DFT results

strontium gold germanide (SrAu₆Ge₂) in P4/mmm, no. 123 | r2SCAN | calculated band gap E_g: 0.00 eV
cerium silver bromide (CeAgBr₆) in P1̄, no. 2 | HSE06 | calculated band gap E_g: 1.00 eV
intermetallic MoCr₄Mg in F4̄3m, no. 216 | HSE06 | calculated band gap E_g: 0.00 eV
rubidium protactinium uranium sulfide (Rb₂PaUS₆) in Fm3̄m, no. 225 | HSE06 | calculated band gap E_g: 1.65 eV
potassium barium arsenide (KBaAs) in P6₃/mmc, no. 194 | r2SCAN+rVV10 | calculated band gap E_g: 0.89 eV
lanthanum cerium bromide (La₂CeBr₆) in C2/m, no. 12 | HSE06 (remark: HSE06 closes the semilocal gap, though in our runs on magnetic salts it nearly always widened so narrow a gap, so its electrons may have settled in another state) | calculated band gap E_g: 0.00 eV
intermetallic AgAuAl₂ in P1̄, no. 2, (2+2) SL | PBEsol | calculated band gap E_g: 0.00 eV
Ba2Sr3Pd in C2/m | WC | calculated band gap E_g: 0.00 eV